According to BEEF-vdW, ScRu2Ga (Fm-3m) has a cell volume of 244.3 Å³, a number of atoms in the cell of 16 and a volume per atom of 15.27 Å³.
At the DFT (r2SCAN) level, Fe9Co2Ni (P4/mmm) shows a cell volume (Z = 1) of 138.2 Å³ and a volume per atom of 11.52 Å³.
According to rev-vdW-DF2, germanium monoselenide (P6_3mc, no. 186) has a cell volume of 114.2 Å³, a number of formula units Z of 2 and a volume per atom of 28.55 Å³.
At the DFT (r2SCAN) level, SnSiO4 (Pmn2_1, no. 31) shows a cell volume of 118.5 Å³ and a number of formula units Z of 2.
At the PET-OMat-S (machine-learned potential) level, thiospinel tricobalt tetrasulfide shows a cell volume (Z = 8) of 800.8 Å³.
At the DFT (PBEsol) level, NbAl12 (Im-3) shows a cell volume (26 atoms) of 442.2 Å³.
At the GFN1-xTB (tight binding) level, In2AlP2As (I-4m2, no. 119) shows a cell volume (12 atoms) of 297.2 Å³.
According to DFT (PBEsol), LuPd5Al4 (P4/mmm, no. 123) has a cell volume (Z = 1) of 150.5 Å³.
According to r2SCAN+rVV10, ordered Mg0.75Zn0.25Se0.5Te0.5 (Amm2, no. 38) has a cell volume of 454.9 Å³ and a number of atoms in the cell of 16.
According to DFT (r2SCAN), CuGaSi2O6 (R3, no. 146) has a cell volume (hexagonal axes) of 267.1 Å³ and a number of atoms in the cell of 30.
At the DFT (PBEsol) level, aluminum antimonide (Cmcm, no. 63) shows a cell volume (Z = 4) of 183.4 Å³.
At the MACE-MPA-0 (machine-learned potential) level, BaCu2Si (R-3m) shows a cell volume (hexagonal axes) of 265.0 Å³, a number of formula units Z of 3 and a volume per atom of 22.09 Å³.
At the DFT (r2SCAN) level, ScGaAl2O6 (R3m, no. 160) shows a cell volume (hexagonal axes, 30 atoms) of 301.5 Å³.
According to DFT (r2SCAN), Ru3Mo (Pm-3m) has a cell volume of 56.06 Å³, a number of atoms in the cell of 4 and a volume per atom of 14.01 Å³.
According to r2SCANh, rock-salt strontia (Fm-3m, no. 225) has a cell volume (Z = 4) of 136.6 Å³.
At the DFT (r2SCAN) level, Al5SnAs3Te (Cm) shows a cell volume of 512.8 Å³, a number of formula units Z of 2 and a volume per atom of 25.64 Å³.
At the PET-OMat-S (machine-learned potential) level, BaNdV2O5 (P4/mmm, no. 123) shows a cell volume (Z = 1) of 124.3 Å³ and a volume per atom of 13.81 Å³.
At the DFT (PBE) level, Ag2Sr8Se9 (R-3m, no. 166) shows a cell volume (hexagonal axes) of 1689 Å³ and a number of atoms in the cell of 57.
According to r2SCAN+U, MgNiZrO4 (P1, no. 1) has a cell volume (21 atoms) of 231.4 Å³.
According to DFT (r2SCAN), SnNbSe2 (P63/mmc) has a cell volume of 189.6 Å³ and a number of formula units Z of 2.
According to SevenNet-0 (machine-learned potential), RuCoNiGe6 (P3m1, no. 156) has a cell volume (Z = 1) of 145.3 Å³ and a volume per atom of 16.15 Å³.
According to DFT (r2SCAN), CrNbF6 (I4/mmm, no. 139) has a cell volume (Z = 2) of 273.8 Å³ and a volume per atom of 17.11 Å³.
At the r2SCAN+rVV10 level, Sb2TeI (R-3m, no. 166) shows a cell volume (hexagonal axes, 24 atoms) of 844.6 Å³ and a volume per atom of 35.19 Å³.
At the DFT (r2SCAN) level, NpGa6 (I4/mcm, no. 140) shows a cell volume (Z = 4) of 539.6 Å³.
According to DFT (r2SCAN), SnSrHf2O6 (P4/mmm, no. 123) has a cell volume (Z = 1) of 138.3 Å³.
According to r2SCAN+rVV10, Na2NdBiTe4 (P2/m, no. 10) has a cell volume of 260.9 Å³ and a number of atoms in the cell of 8.
According to SCAN+rVV10, FrRuF6 (R-3) (remark: doubtful) has a cell volume (hexagonal axes) of 435.3 Å³ and a number of formula units Z of 3.
According to HSEsol, Pd2In (P-1, no. 2) has a cell volume of 95.95 Å³, a number of atoms in the cell of 6 and a volume per atom of 15.99 Å³.
At the CHGNet 0.3.0 (machine-learned potential) level, HfVO4 (Cmmm, no. 65) shows a cell volume (12 atoms) of 137.8 Å³ and a volume per atom of 11.48 Å³.
According to DFT (r2SCAN), BaEuCl2F2 (P4mm, no. 99) has a cell volume (6 atoms) of 128.5 Å³ and a volume per atom of 21.42 Å³.
At the DFT (PBEsol) level, InAlO3 (R32, no. 155) shows a cell volume (hexagonal axes, Z = 6) of 317.7 Å³.
According to DFT (PBE), In3NPAs (Cm) has a cell volume (12 atoms) of 280.5 Å³.